Calculated properties

FeNTa3 [Cmcm] by r²SCAN → E_hull 74 meV per atom, E_coh 7.27 eV per atom, Fermi-level density of states 0.57 per eV per atom, Sommerfeld constant without mass enhancement 6.65 mJ/(mol K²), mass density 14.77 g/cm³, formation energy with SOC -0.609 eV per atom
TaNb2Mo2 [Cmcm] by r²SCAN → E_hull 9 meV per atom, E_coh 6.55 eV per atom, Fermi-level density of states 0.75 per eV per atom, Sommerfeld constant without mass enhancement 8.90 mJ/(mol K²), mass density 10.97 g/cm³, formation energy with SOC -0.134 eV per atom
InMg3Pt2 [Fd-3m] by r²SCAN → E_hull 37 meV per atom, E_coh 3.84 eV per atom, Fermi-level density of states 0.40 per eV per atom, Sommerfeld constant without mass enhancement 5.70 mJ/(mol K²), mass density 8.46 g/cm³, formation energy with SOC -0.668 eV per atom
Cu5La2Si3 [Ibam] by r²SCAN → E_hull 41 meV per atom, E_coh 4.61 eV per atom, Fermi-level density of states 0.51 per eV per atom, Sommerfeld constant without mass enhancement 12.0 mJ/(mol K²), mass density 6.60 g/cm³
Bi2CaPd [Cmcm] by r²SCAN+rVV10 → E_hull 78 meV per atom, E_coh 3.50 eV per atom, Fermi-level density of states 0.45 per eV per atom, Sommerfeld constant without mass enhancement 4.28 mJ/(mol K²), mass density 9.12 g/cm³, formation energy with SOC -0.537 eV per atom
Ba6Br2SSe3 [C2/m] by r²SCAN+rVV10 → E_hull 4 meV per atom, E_coh 4.55 eV per atom, Fermi-level density of states 0.33 per eV per atom, Sommerfeld constant without mass enhancement 9.4 mJ/(mol K²), mass density 4.96 g/cm³
Au3Ca3Mg [Cmcm] by r²SCAN → E_hull 40 meV per atom, E_coh 3.34 eV per atom, Fermi-level density of states 0.54 per eV per atom, Sommerfeld constant without mass enhancement 8.96 mJ/(mol K²), mass density 7.05 g/cm³, formation energy with SOC -0.753 eV per atom
NdPdSn [P-62m] by r²SCAN (remark: 4f levels left out) → E_hull 0.0 meV per atom, Fermi-level density of states 0.32 per eV per atom, Sommerfeld constant without mass enhancement 2.25 mJ/(mol K²), mass density 8.87 g/cm³, formation energy with SOC -0.962 eV per atom
MgZrNiCu [F-43m] by r²SCAN → E_hull 59 meV per atom, E_coh 4.21 eV per atom, Fermi-level density of states 0.77 per eV per atom, Sommerfeld constant without mass enhancement 7.24 mJ/(mol K²), mass density 6.37 g/cm³
Co2GaGe [P4/mmm] by r²SCAN → E_hull 90 meV per atom, E_coh 4.10 eV per atom, Fermi-level density of states 0.30 per eV per atom, Sommerfeld constant without mass enhancement 2.84 mJ/(mol K²), mass density 9.14 g/cm³
MnNi5Zn6 [Immm] by r²SCAN → E_hull 20 meV per atom, E_coh 3.17 eV per atom, Fermi-level density of states 0.33 per eV per atom, Sommerfeld constant without mass enhancement 9.4 mJ/(mol K²), mass density 8.57 g/cm³
In5Ti4V2 [P2/m] by r²SCAN → E_hull 71 meV per atom, E_coh 3.78 eV per atom, Fermi-level density of states 0.35 per eV per atom, Sommerfeld constant without mass enhancement 9.0 mJ/(mol K²), mass density 6.95 g/cm³